Simulation summary

[PBEsol+DMFT] rhombohedral Ni2Se3 in R-3m, at the lattice parameters of Pd2Se3: electronic specific heat coefficient = 8.920 mJ/(mol K²)
[PBEsol+DMFT] Fe3GaN in Cmcm, +0.5% biaxial strain in the (001) plane: electronic specific heat coefficient = 100.75 mJ/(mol K²)
[PBEsol+DMFT] orthorhombic Co6PdPt5 in Immm: electronic specific heat coefficient = 312.8 mJ/(mol K²)
[PBEsol+DMFT] Ba2RuRhGe2 in P-4m2: electronic specific heat coefficient = 8.568 mJ/(mol K²)
[PBEsol+DMFT] monoclinic TaTi2SiGe5 in C2: electronic specific heat coefficient = 7.218 mJ/(mol K²)
[PBEsol+DMFT] tetragonal Co4Rh3Ni in P4mm: electronic specific heat coefficient = 93.20 mJ/(mol K²)
[PBEsol+DMFT] orthorhombic CoHfSi3 in Cmmm: electronic specific heat coefficient = 3.665 mJ/(mol K²)
[PBEsol+DMFT] tetragonal Pd4GeSi in P4/mmm: electronic specific heat coefficient = 5.172 mJ/(mol K²)
[PBEsol+DMFT] cubic CoFeTaTi in F-43m, -3% (001) biaxial strain, out-of-plane dimension fixed: electronic specific heat coefficient = 18.388 mJ/(mol K²)
[PBEsol+DMFT] cubic AlFeOsTi in F-43m, biaxially strained by +1.2% in the (001) plane: electronic specific heat coefficient = 14.544 mJ/(mol K²)
[PBEsol+DMFT] Co2NiAl in I-4m2, (100) surface, 7.3 Å film: electronic specific heat coefficient = 66.84 mJ/(mol K²)
[PBEsol+DMFT] cubic Lu2NiS4 in Fd-3m (remark: not the ground state): electronic specific heat coefficient = 62.328 mJ/(mol K²)